DFT results

When Zr3Ni [P4/mmm] is calculated with r²SCAN, the volume of the unit cell (Z = 1) is 78.29 Å³. We ran rVV10 on Ga4Te2SeS [R3m] and found that its cell volume V (hexagonal axes) is 664.7 Å³ and its number of formula units Z is 3. When HfTi5Si4 [P4/m] is calculated with PBEsol, the volume of the unit cell is 152.7 Å³ and the number of formula units Z is 1. When Ti3MoSi4 [Pmmm] is calculated with LDA, the unit cell volume is 110.6 Å³ and the number of formula units Z is 1. We ran r²SCAN on BaPt5In2 [Pnma] and found that its unit cell volume (32 atoms) is 660.5 Å³. We ran CHGNet 0.3.0 (machine-learned potential) on cuprite (Cu2O) and found that its conventional cell volume is 78.49 Å³, its number of formula units Z is 2 and its volume per atom is 13.08 Å³. When Ca2HgSn [Fm-3m] is calculated with r²SCAN+SOC, the unit cell volume (16 atoms) is 444.5 Å³. When In4Al3P6Sb [Cm] is calculated with r²SCAN, the unit cell volume (28 atoms) is 685.3 Å³.